Calculated properties

Calculations on Ca2Al2Ge3 in C2/m, monoclinic with r2SCAN yield a unit cell volume (28 atoms) of 634.8 Å³. With r2SCAN+rVV10, we obtain for C14H16N2O2S4 in P21/c, monoclinic a unit cell volume of 775.2 Å³ and a number of formula units Z of 2. With r2SCAN, we obtain for Mg6Ni5Cu in Cmmm, orthorhombic a unit cell volume (24 atoms) of 335.3 Å³. With r2SCAN, we obtain for In3PBi2 in P3m1, trigonal a unit cell volume of 203.9 Å³, a number of formula units Z of 1 and a volume per atom of 33.99 Å³. With r2SCAN, we obtain for BaSrPd2Ga2Sn4 in Amm2 a unit cell volume of 495.6 Å³ and a number of formula units Z of 2. With PET-MAD-S 1.6 (machine-learned potential), we obtain for ordered K2Se2.5S0.5 in Cm, monoclinic a unit cell volume of 616.0 Å³, a number of atoms in the cell of 20 and a volume per atom of 30.80 Å³. Calculations on SrMg9Al3 in C2/m with r2SCAN yield a unit cell volume of 587.6 Å³ and a number of atoms in the cell of 26. Calculations on Ge23MoN32 in R-3m, rhombohedral with r2SCANh yield a unit cell volume (hexagonal axes) of 1662 Å³ and a number of atoms in the cell of 168. With r2SCAN, we obtain for TaNbSi in Fmmm, orthorhombic a unit cell volume of 387.6 Å³, a number of atoms in the cell of 24 and a volume per atom of 16.15 Å³. With r2SCAN+D3(BJ)-ATM, we obtain for TiSnO4 in Cmmm, orthorhombic a unit cell volume of 134.4 Å³ and a number of formula units Z of 2. Calculations on In2AlGaP3As in Cm, monoclinic with MACE-MPA-0 (machine-learned potential) yield a unit cell volume of 388.2 Å³, a number of formula units Z of 2 and a volume per atom of 24.26 Å³. With r2SCAN, we obtain for CaNi2Ga2 in I4/mmm a unit cell volume of 165.5 Å³ and a number of formula units Z of 2.